DFT-r2SCAN run on K2Pb2Ge2O7 [P-3] finished: bulk modulus B_0 = 44 GPa
DFT-r2SCAN run on Sr₄Bi₆O₁₉ [I23, cubic] finished: bulk modulus B_0 = 54 GPa
DFT-r2SCAN run on CaCuN [P4₂/mmc, tetragonal] finished: bulk modulus B_0 = 103 GPa
MACE-MPA-0 (machine-learned potential) run on PtGeO [Pca21] finished: bulk modulus B_0 = 122 GPa
DFT-PBEsol run on Ag₂LiRhH₆ [P-3m1, trigonal] finished: bulk modulus B_0 = 42 GPa
r²SCAN+U run on Sr₃Co₂O₆ [Cmce, orthorhombic] finished: bulk modulus B_0 = 110 GPa
DFT-r2SCAN run on Ru₂MoSi [P4/mmm, tetragonal] finished: bulk modulus B_0 = 296 GPa
DFT-r2SCAN run on Ba₂MgAg₃Sn₄ [P-4m2, tetragonal] finished: bulk modulus B_0 = 51 GPa